Calculated properties

We ran r2SCAN on Ti2AgAl3 [P2/m] and found that its lattice constant a is 3.954 Å, its lattice constant b is 3.921 Å, its lattice constant c is 6.514 Å, its density is 4.910 g/cm³, its mean distance to the nearest neighbour is 2.784 Å and its mean distance from Ag to its 12 nearest neighbours is 2.841 Å.

When C4CrV3 [P4/mmm] is calculated with PBEsol, the energy of formation is -0.38 eV/atom.

We ran r2SCAN+rVV10 on CrP2RbSe7 [C2] and found that its electrons per atom (filled shells, Rb 4p) is 6.0, its band centre from the valence band top (filled shells, Rb 4p) is -10.65 eV, its electrons per atom (filled shells, Cr 3d) is 4.7, its band centre from the valence band top (filled shells, Cr 3d) is -1.78 eV, its electrons per atom (filled shells, P 3p) is 3.0 and its electrons per atom (filled shells, Se 4p) is 4.5.

When Al4FeLa [Pmma] is calculated with PET-OMat-S (machine-learned potential), the shear modulus (Hill average) is 56.45 GPa, the Young's modulus (Hill average) is 138.2 GPa, the Poisson's ratio (Hill average) is 0.225, the longitudinal speed of sound in a polycrystal is 5.907 km/s, the transverse speed of sound in a polycrystal is 3.521 km/s and the elastic Debye temperature is 439.6 K.

We ran r2SCAN on Al2SrTe4 [P4/nbm] (biaxial ε∥ = -1%, (110) plane) and found that its lowest optical phonon at the zone centre (negative if imaginary) is 42.41 cm⁻¹, its mean electronic relative permittivity is 6.441 and its long-wavelength refractive index (mean over directions) is 2.538.

When Ta3V3B4 [Amm2] is calculated with r2SCAN (remark: metallic, and in good metals electrons carry most of the heat), the bulk over shear modulus is 1.33, the longitudinal sound speed is 7.07 km/s, the transverse sound speed is 4.33 km/s, the mean sound speed is 4.78 km/s, the Debye temperature is 636 K and the minimum lattice thermal conductivity is 1.7 W/(m K).

When Zn replacing Zr (Zn_Zr) in monoclinic O2Zr (at the defect's most favorable μ limit) is calculated with r2SCAN with HSE06 band edges (remark: further charges may be stable), the formation energy with Fermi level at valence band top (charge 0) is 3.70 eV and the formation energy with Fermi level at valence band top (charge -2) is 6.24 eV.

We ran r2SCAN+SOC on electron transport in S3SeSn3 [P21/m] (remark: The undoped crystal's own electrons and holes change the coefficient by 10 μV/K or more up to 10¹⁹ per cm³ at 300 K, up to 10²⁰ at 600 K and up to 10²⁰ at 900 K, and the second set's often at heavier doping and lower temperature too. Those values, of which some even have their sign reversed, hang on the overlap, and on giving electrons and holes the same relaxation time. r2SCAN can close a real gap. HSE06 gives these bands a gap of 0.20 eV) and found that its Seebeck coefficient at 300 K (doping 1e+18 per cm³) is 32 μV/K, its Seebeck coefficient at 300 K (doping 1e+19 per cm³) is -15 μV/K, its Seebeck coefficient at 300 K (doping 1e+20 per cm³) is -120 μV/K and its Seebeck coefficient at 300 K (doping 1e+21 per cm³) is -61 μV/K.

We ran r2SCAN on MgHf4Ir5 [P4/mmm] and found that its plasma frequency is 5.44 eV, its rms Fermi velocity is 6.17 ×10⁵ m/s, its resistivity times mean free path is 10.6 ×10⁻¹⁶ Ω m², its lowest plasma frequency is 1.43 eV, its highest plasma frequency is 6.59 eV and its resistivity times mean free path along best axis is 7.25 ×10⁻¹⁶ Ω m².

When As2NiTi [P-3m1] is calculated with r2SCAN, the bulk modulus is 137 GPa.

We ran the study of adsorption in HSE06 (starting from r2SCAN's structures) on the (100) facet of Mg2O5Te [C2/c] and found that its adsorption energy of H by HSE06 is -0.021 eV.

When HfFeIrGa [F-43m] is calculated with HSE06, the electronic permittivity is 25.9, the refractive index is 5.09, the birefringence is 0.000, the reflectance below the gap is 0.451 and the electronic polarisability is 12.5 Å³ per formula unit.